At the r2SCAN meta-GGA level, Mn3Sn (space group P63/mmc) (remark: other calculations of this phase find no net moment) shows a total spin moment of 11.19 μB/formula unit.